DFT results

monoclinic SrPt2SnBi (space group P2_1/m) by r2SCAN+rVV10 => energy above hull 18 meV/atom, cohesive energy 4.79 eV/atom, states at Fermi level 0.45 per eV per atom, unenhanced Sommerfeld coefficient 5.35 mJ/(mol K²), density 11.12 g/cm³, formation energy with spin-orbit coupling -0.695 eV/atom
ZnGaAl (space group I4mm) by r2SCAN => energy above hull 81 meV/atom, cohesive energy 2.55 eV/atom, states at Fermi level 0.33 per eV per atom, unenhanced Sommerfeld coefficient 2.34 mJ/(mol K²), density 5.65 g/cm³
rhombohedral Ca3Ni7Pd2 (space group R-3m) by r2SCAN => energy above hull 63 meV/atom, cohesive energy 4.12 eV/atom, states at Fermi level 0.60 per eV per atom, unenhanced Sommerfeld coefficient 17.0 mJ/(mol K²), density 6.84 g/cm³
Ta4Ni3S16 (space group C2/m) by r2SCAN+rVV10 => energy above hull 61 meV/atom, cohesive energy 5.01 eV/atom, states at Fermi level 0.17 per eV per atom, unenhanced Sommerfeld coefficient 9.2 mJ/(mol K²), density 5.46 g/cm³, formation energy with spin-orbit coupling -0.777 eV/atom
Sc2RuCuGa4 (space group Amm2) by r2SCAN => energy above hull 28 meV/atom, cohesive energy 4.27 eV/atom, states at Fermi level 0.52 per eV per atom, unenhanced Sommerfeld coefficient 9.84 mJ/(mol K²), density 6.81 g/cm³
trigonal Pa2CI2 (space group P-3m1) by r2SCAN+rVV10 => energy above hull 39 meV/atom, cohesive energy 5.69 eV/atom, states at Fermi level 0.69 per eV per atom, unenhanced Sommerfeld coefficient 8.15 mJ/(mol K²), density 9.25 g/cm³, formation energy with spin-orbit coupling -0.840 eV/atom
tetragonal YZr2Ru3 (space group P4/mmm) by r2SCAN => energy above hull 0.0 meV/atom, cohesive energy 6.35 eV/atom, states at Fermi level 0.31 per eV per atom, unenhanced Sommerfeld coefficient 4.32 mJ/(mol K²), density 8.80 g/cm³
cubic Mn2TaGa (space group Fm-3m) by r2SCAN => energy above hull 68 meV/atom, cohesive energy 4.46 eV/atom, states at Fermi level 0.68 per eV per atom, unenhanced Sommerfeld coefficient 6.44 mJ/(mol K²), density 10.29 g/cm³, formation energy with spin-orbit coupling -0.152 eV/atom
FeSi-type manganese monosilicide (MnSi) by r2SCAN => energy above hull 0.0 meV/atom, cohesive energy 4.28 eV/atom, states at Fermi level 0.25 per eV per atom, unenhanced Sommerfeld coefficient 1.16 mJ/(mol K²), density 5.83 g/cm³; vs lab value: Sommerfeld coefficient 36 mJ/(mol K²), density 5.85 g/cm³ (X-ray)
orthorhombic CrNi2Si3 (space group Pmc2_1) by r2SCAN => energy above hull 58 meV/atom, cohesive energy 4.82 eV/atom, states at Fermi level 0.24 per eV per atom, unenhanced Sommerfeld coefficient 3.42 mJ/(mol K²), density 5.89 g/cm³
tetragonal LaNiAl6 (space group P4/mmm) by r2SCAN => energy above hull 0.0 meV/atom, cohesive energy 4.23 eV/atom, states at Fermi level 0.22 per eV per atom, unenhanced Sommerfeld coefficient 4.16 mJ/(mol K²), density 4.02 g/cm³
hexagonal ScMg2 (space group P6/mmm) by r2SCAN => energy above hull 26 meV/atom, cohesive energy 2.49 eV/atom, states at Fermi level 0.86 per eV per atom, unenhanced Sommerfeld coefficient 6.06 mJ/(mol K²), density 2.21 g/cm³